First-principles data

Compound & Symmetry & System & experiment & Functional & Remark & Result \\
\hline
MnZr(AsO$_{4}$)$_{2}$ & #119 & - & - & r²SCAN+U & - & shear modulus G 68.1 GPa; Young's modulus E 179 GPa; transverse contraction ratio 0.31; mass density 4.97 g/cm³; hydrostatic bulk modulus 155 GPa; Ranganathan–Ostoja-Starzewski anisotropy index 1.0 \\
InGa$_{7}$Se$_{5}$S$_{3}$ & #156 & ε$_{biax}$ = -1.5% in the (0001) plane & - & rev-vdW-DF2 & - & atomic volume 23.8 Å3/atom \\
MgNi2O3 & C2/m & - & - & PBEsol+SOC & - & net magnetic moment μ 0.00 μB per atom \\
Cd3HgS2Se2 & R3m & -0.8% biaxial strain in the (11-20) plane & - & DFT (LDA) & - & calculated E$_{g}$ 0.15 eV \\
CuZn$_{2}$AsO$_{6}$ & #15 & - & - & DFT-r2SCAN & - & calculated E$_{g}$ 0.78 eV \\
yttrium manganese silicide (YMn2Si) & No. 160 & - & - & DFT-r2SCAN & - & Weiss temperature -2150 K; bandwidth of the spin-wave dispersion 346 meV \\
Rb$_{2}$YBiSe$_{4}$ & #10 & - & - & r²SCAN+rVV10 & - & elastic tensor component C$_{11}$ 76.4 GPa; elastic tensor component C$_{12}$ 20.6 GPa; elastic tensor component C$_{13}$ 25.6 GPa; elastic tensor component C$_{22}$ 74.6 GPa; elastic tensor component C$_{23}$ 24.9 GPa; elastic tensor component C$_{33}$ 64.9 GPa \\
Pd$_{2}$CuSn & #225 & - & Pd2CuSn (cabriite, Pmmm): density 10.73 g/cm³ (X-ray density) & DFT-r2SCAN & - & shear modulus G 24.7 GPa; Young's modulus E 70.5 GPa; transverse contraction ratio 0.43; mass density 10.7 g/cm³; hydrostatic bulk modulus 159 GPa; Ranganathan–Ostoja-Starzewski anisotropy index 50 \\
Ba2Bi & I4/mmm & Sn substituting for Bi, 25% Sn & - & DFT (LDA) & - & DOS within ~0.4 eV of E$_{F}$ 0.570 states/eV per atom \\
Y5Ru4Rh & P4/mmm & 99Ru Mössbauer spectrum & - & DFT-r2SCAN & - & average Mössbauer isomer shift (IS) referenced to ruthenium metal -0.20 mm/s \\
C$_{22}$H$_{32}$N$_{6}$O$_{6}$ & #2 & - & - & r²SCAN+rVV10 shifted to the HSE06 gap & - & n at 589 nm along the indicatrix axis 39° from the crystallographic c axis 1.53; refractive index at 589 nm for light polarized at 27° to b 1.79; 589 nm refractive index along an indicatrix axis inclined at 44° to a 1.85 \\
Sr(SH)$_{2}$·2H$_{2}$O & #12 & - & - & r²SCAN+rVV10 & - & electric field gradient V$_{zz}$ at Sr 3.68 ×10²¹ V/m²; electric field gradient asymmetry η at the strontium nucleus 0.87; modulus of the strontium nuclear quadrupole coupling e²Qq/h 27.2 MHz; maximum strontium nuclear quadrupole resonance (NQR) frequency 4.23 MHz; electric field gradient V$_{zz}$ at O -14.5 ×10²¹ V/m²; electric field gradient asymmetry η at the oxygen nucleus 0.74 \\
InAl$_{3}$As$_{2}$SbP & #6 & - & - & DFT-HSE06 & - & calculated minimum direct energy gap 1.242 eV; direction-averaged hole mass m$_{h}$ (harmonic mean) 0.215 m_e \\
LaScO$_{3}$/LaIn$_{0.5}$Lu$_{0.5}$O$_{3}$ interface on LaIn$_{0.5}$Lu$_{0.5}$O$_{3}$(001) & - & - & - & a dielectric-dependent hybrid + SOC & - & valence band offset of LaScO$_{3}$ with respect to LaIn$_{0.5}$Lu$_{0.5}$O$_{3}$ -0.210 eV; calculated bandgap of LaScO$_{3}$ 5.986 eV; calculated bandgap of LaIn$_{0.5}$Lu$_{0.5}$O$_{3}$ 5.838 eV \\
LiBa$_{2}$Sr & #99 & - & - & DFT-r2SCAN & - & mean formation energy of a set of vacancies 0.74 eV \\
YCoGa & Pnma & - & - & DFT-r2SCAN & - & Weiss temperature -323 K \\
CuMnCrO$_{4}$ & #74 & - & - & r²SCAN+U & - & relative change in magnetic moment per unit volumetric strain, (dM/M)/(dV/V) 0.70; hydrostatic bulk modulus 177 GPa \\
Hf$_{3}$CuO & #63 & - & - & DFT-r2SCAN & - & occupation n_5d per Hf atom 3.0; barycentre of the filled part of the Hf 5d band referenced to the Fermi energy -2.30 eV; occupation n_3d per Cu atom 9.6; barycentre of the filled part of the Cu 3d band referenced to the Fermi energy -3.91 eV; occupation n_2p per O atom 4.8; barycentre of the filled part of the O 2p band referenced to the Fermi energy -7.81 eV \\
CaIn$_{2}$S$_{4}$ & #66 & substitutional fluorine impurity at the sulfur site, 8l Wyckoff site, x = 0.21, y = 0.93, z = 0 & - & r²SCAN with HSE06 band edges & further charges may be stable & (+/-) CTL above the VBM 2.13 eV; (+/-) CTL below the CBM 0.98 eV \\
Fe2Mn & C2/m & +3% uniaxial strain along [010] & - & DFT-HSE06 & - & DOS within ~0.4 eV of E$_{F}$ 0.400 states/eV per atom; highest spin moment of any atom 3.439 μ_B \\
RbCl$_{2}$ & #12 & in the unit cell of CsCl$_{2}$ & - & BEEF-vdW & - & frequency of the lowest Γ-point optical mode (negative values denote imaginary frequencies) 24.89 cm^-1 \\
Zr$_{3}$Ni$_{2}$PtAl$_{3}$ & #189 & - & - & DFT-r2SCAN & - & resistivity–mean free path product along the worst axis 24.5 ×10⁻¹⁶ Ω m² \\
Sc$_{3}$Se$_{3}$S & #214 & - & - & DFT-r2SCAN & - & occupation n_3d per Sc atom 1.8; occupation n_4p per Se atom 4.7; barycentre of the filled part of the Se 4p band referenced to the Fermi energy -3.74 eV; occupation n_3p per S atom 4.8; barycentre of the filled part of the S 3p band referenced to the Fermi energy -5.38 eV \\
CoNb & #221 & - & - & DFT-r2SCAN & - & mass density 8.636 g/cm³; average nearest-neighbor distance ⟨d$_{NN}$⟩ 2.667 Å; a-axis length 3.079 Å; avg. NN distance at the Nb site (8 neighbors) 2.667 Å \\
Bi3InS6 & R3m & - & - & r²SCAN+rVV10 & - & E$_{hull}$ 42 meV per atom; cohesive energy of the solid 3.37 eV/atom; mass density 6.16 g/cm³; SOC-corrected formation energy -0.401 eV/atom \\
β-Si$_{3}$N$_{4}$ & - & substitutional phosphorus impurity at the silicon site complexed with a substitutional carbon impurity at the silicon site & - & DFT-HSE06 & - & binding energy (isolated defects minus complex) for p-type limit, E$_{F}$ = E$_{v}$ -0.10 eV; binding energy (isolated defects minus complex) for E$_{F}$ = E$_{v}$ + E$_{g}$/2 0.35 eV; binding energy (isolated defects minus complex) for neutral pair from neutral constituents 2.01 eV \\
Cu2HgGeSeS3 & Cm & Hg vacancy, in the growth that favours it most & - & r²SCAN with HSE06 band edges & - & energy of formation for net charge 0 with the electron chemical potential at the VBM 1.81 eV; energy of formation for net charge -1 with the electron chemical potential at the VBM 1.95 eV; energy of formation for net charge -2 with the electron chemical potential at the VBM 2.12 eV \\
Ho2ZrS5 & Pnma & - & - & DFT-r2SCAN & - & hole eff. mass (c direction) 0.52 m_e; hole eff. mass (b direction) 0.82 m_e; m*$_{h}$,a 0.93 m_e \\
CsRbCu$_{4}$V$_{2}$S$_{8}$ & #6 & - & - & DFT-HSE06 & - & calculated E$_{g}$ 2.20 eV \\
ZrIr$_{2}$ & #65 & - & - & DFT-PBEsol & - & frequency of the lowest Γ-point optical mode (negative values denote imaginary frequencies) 87.42 cm^-1 \\
ferroelectric LiTaO$_{3}$ & #161 & substitutional tellurium impurity at the tantalum site, 12.5% Te doping & undoped LiTaO3 (R3c): band gap 4.7 eV & DFT-PBEsol & - & calculated widest band gap in the vicinity of the Fermi level 1.786 eV; calculated highest occupied to lowest unoccupied eigenvalue gap 0.000 eV \\
K$_{2}$HfF$_{6}$ & #15 & mobile holes (h⁺) & - & r²SCAN + SOC & The holes are so heavy that they may hop rather than move in bands, which the calculation assumes & Seebeck coefficient S at T = 600 K and doping concentration 1e+18 cm⁻³ 821 μV K⁻¹; Seebeck coefficient S at T = 600 K and doping concentration 1e+19 cm⁻³ 622 μV K⁻¹; Seebeck coefficient S at T = 600 K and doping concentration 1e+20 cm⁻³ 424 μV K⁻¹; Seebeck coefficient S at T = 600 K and doping concentration 1e+21 cm⁻³ 221 μV K⁻¹ \\